DFT results

Crystal	Space group	Case	Method	Remark	Result
VPt<sub>2</sub>S<sub>3</sub>Se<sub>3</sub>	Cm	-	rev-vdW-DF2	-	density ρ 7.351 g/cm3; average nearest-neighbor distance 2.416 Å; unit-cell parameter a 12.21 Å; unit-cell edge length b 3.573 Å; c 8.253 Å; lattice angle β of the conventional cell 103.9 degrees
CaZrO<sub>3</sub>	Cmcm	at 600 K	DFT-r2SCAN	-	intragranular κ<sub>lat</sub> along the a axis (grain size 100 nm) 5.2 W/m·K; lattice thermal conductivity κ<sub>L</sub> of an individual 100 nm crystallite along the b axis 1.7 W/m·K; grain-interior phonon thermal conductivity parallel to c at 100 nm grain size 2.8 W/m·K
SrPd<sub>4</sub>Sb<sub>12</sub>	Im-3	-	r2SCAN+rVV10	-	K<sub>0</sub> 80 GPa
SbO<sub>2</sub>	I4<sub>1</sub>/amd	on the lattice of BiO2	mTASK	-	average DOS within approximately ±0.2 eV of the Fermi level 0.176 states/eV per atom
Ba<sub>3</sub>Sr<sub>3</sub>NbO<sub>8</sub>	R-3m	-	DFT-r2SCAN	-	distance between the nearest niobium and oxygen atoms 2.02 Å; distance between the nearest strontium and oxygen atoms 2.54 Å; distance between the nearest barium and oxygen atoms 2.70 Å
Na2SeS	P63mc	+1.6% biaxial strain in the (10-10) plane	GW (G₀W₀@r2SCAN)	-	calculated min. direct gap 2.685 eV
Au<sub>3</sub>Sn<sub>2</sub>Bi<sub>3</sub>	Cmcm	-	r2SCAN+rVV10	-	hyperbolic bandwidth 0.00 eV; average interband ε₂ between 800 and 2500 nm 74
Ag<sub>2</sub>HgGeSeTe<sub>3</sub>	P1	-	DFT-r2SCAN	doubtful: the gap is so narrow that the bands may be crossed or inverted	calculated band gap E<sub>g</sub> 0.1 eV
ordered EuI<sub>0.5</sub>Br<sub>1.5</sub>	P6<sub>3</sub>mc	-	r2SCAN+rVV10	-	effective density of states in the valence band at 300 K 2.2e+21 cm^-3; splitting between the top valence band and the next same-spin band 0.00 eV
ScRhPt2	P4/mmm, no. 123	W-on-Sc substitution, substitution level 1/8	r2SCAN+SOC	-	average DOS within approximately ±0.4 eV of the Fermi level 0.675 states/eV per atom
ordered K<sub>0.5</sub>Li<sub>0.5</sub>SrCl<sub>3</sub>	R3	-	r2SCAN+rVV10 shifted to the HSE06 gap	-	direct optical absorption onset E<sub>onset</sub> at 1 μm⁻¹ 6.84 eV; calculated absorption threshold measured from the band-gap energy 0.04 eV; direct optical absorption onset E<sub>onset</sub> at 10 μm⁻¹ 7.54 eV; direct absorption coefficient at 589 nm 0.00 per μm; ideal solar conversion efficiency of a 0.5 micron thick PV cell without phonon-assisted absorption 0.0 %
YFeO4	I41/amd	at 300 K	r2SCAN+U	-	lattice contribution to the thermal conductivity parallel to a 6.7 W/m·K; lattice contribution to the b-axis thermal conductivity 6.7 W/m·K; κ<sub>lat</sub> (c axis) 10 W/m·K
Zr<sub>2</sub>TiPd<sub>4</sub>Sb<sub>4</sub>	I-42m	-	HSE06 + spin-orbit coupling	-	intrinsic Seebeck coefficient along the a axis at 600 K 212 uV/K; intrinsic Seebeck coefficient along the a axis at 900 K 100 uV/K; intrinsic Seebeck coefficient along the c axis at 600 K -711 uV/K; intrinsic Seebeck coefficient along the c axis at 900 K -383 uV/K
Ba<sub>8</sub>Mg	I4/mmm	-	DFT-r2SCAN	-	formation energy relative to the convex hull 23 meV/atom; cohesive energy 1.99 eV atom⁻¹; density ρ 3.40 g/cm3
Ca<sub>3</sub>PaNp<sub>2</sub>N<sub>6</sub>	C2/m	-	DFT-r2SCAN	-	net magnetic moment μ 0.6 μB/atom
scheelite-type BaWO<sub>4</sub>	-	-	B3LYP	-	elastic tensor component C<sub>33</sub> 79.3 GPa; elastic tensor component C<sub>44</sub> 26.4 GPa; elastic tensor component C<sub>66</sub> 30.9 GPa
CoPSe	P21/c	-	DFT-HSE06	-	smallest first-neighbour distance of cobalt 2.213 Å; longest center-to-vertex distance in the Co coordination polyhedron 2.411 Å
Tl3Pr2DyTe6	C2/m	-	r2SCAN+rVV10	-	m*<sub>DOS</sub> (electrons) 2.2 mₑ; 300 K effective density of conduction-band states N<sub>C</sub> 8.3e+19 cm^-3; energy difference between the first and second conduction bands 0.15 eV; m<sub>h</sub>* 0.23 mₑ; valence band DOS mass 0.22 mₑ; effective density of states in the valence band at 300 K 2.5e+18 cm^-3
BaC<sub>2</sub>	C2/c	conduction electrons	HSE06 + spin-orbit coupling	-	Seebeck coefficient (1e+18 cm⁻³ doping, 900 K) -575 uV/K; Seebeck coefficient (1e+19 cm⁻³ doping, 900 K) -378 uV/K; Seebeck coefficient (1e+20 cm⁻³ doping, 900 K) -190 uV/K
PrZnSbO	P4/nmm	-	Boltzmann equation in the hybrid HSE06	-	relative coherence contribution to the lattice thermal conductivity at 300 K (BTE, HSE06) 3.71 %; κ<sub>L</sub>,max/κ<sub>L</sub>,min (HSE06, 300 K) 2.24; HSE06 lattice thermal conductivity along the least conductive direction at 300 K 1.87 W/m·K; average frequency-normalised phonon broadening at 300 K at the HSE06 level 2.5 %; average lattice thermal conductivity at 300 K from the Boltzmann transport equation (HSE06) 3.43 W/m·K
a-ZnO–SnO<sub>2</sub>–MgO (39 mol% ZnO, 31 mol% SnO<sub>2</sub>, 30 mol% MgO)	-	-	r2SCAN+rVV10	a learned potential made the glass	density ρ 5.437 g/cm3; Young's modulus (Y) 123.375 GPa; average cation coordination number 5.027; mean bond distance 2.037 Å; energy of formation ΔE<sub>f</sub> -1.999 eV atom⁻¹
BaCuZn<sub>2</sub>	Cmcm	-0.75% uniaxial strain along [100]	DFT (LDA)	-	calculated band gap E<sub>g</sub> 0.0 eV
Y<sub>3</sub>Ag<sub>2</sub>Au	P-3m1	-	DFT-r2SCAN	metallic, and in good metals electrons carry most of the heat	Wiedemann–Franz estimate of κ<sub>e</sub> at T = 300 K 28 W/m·K; B/G 2.60; speed of longitudinal sound waves 3.89 km/s; transverse elastic wave velocity v<sub>t</sub> 1.96 km/s; Debye velocity 2.20 km/s; θ<sub>D</sub> 229 K; minimum lattice thermal conductivity κ<sub>min</sub> 0.53 W/m·K
Ta<sub>3</sub>VIr<sub>2</sub>	Fmm2	-	DFT-PBEsol	-	lowest q = 0 optical phonon frequency ν<sub>opt</sub> (minus sign if imaginary) 85.36 cm^-1